DFT results

La2RuOsP2O2 in P-4m2; DFT-r2SCAN; colour parameter L* 70; CIELAB a* 5; colour coordinate b* 7; CIE 1976 a,b chroma 8
Ga1 Ni1 Ru1 Zn1 in No. 47; DFT-r2SCAN; colour parameter L* 78; CIELAB a* -1; colour coordinate b* 0.00; CIE 1976 a,b chroma 1
Ba2Mg4In3Al in P-4m2; DFT-r2SCAN; colour parameter L* 76; CIELAB a* 1; colour coordinate b* -3; CIE 1976 a,b chroma 3
cubic Laves phase EuRh2; DFT-r2SCAN; colour parameter L* 85; CIELAB a* -1; colour coordinate b* 9; CIE 1976 a,b chroma 9
Pd4 Y1 Zn3 in No. 166; DFT-r2SCAN; colour parameter L* 79; CIELAB a* 7; colour coordinate b* 10; CIE 1976 a,b chroma 12
Pt3Sn2Sb in Cmcm; DFT-r2SCAN; colour parameter L* 81; CIELAB a* -1; colour coordinate b* 0.00; CIE 1976 a,b chroma 1
Pd5 Se2 in No. 15; DFT-r2SCAN; colour parameter L* 75; CIELAB a* 1; colour coordinate b* 4; CIE 1976 a,b chroma 4
Ag1 Bi1 Sr1 in No. 62; r²SCAN+rVV10; colour parameter L* 76; CIELAB a* -1; colour coordinate b* -5; CIE 1976 a,b chroma 5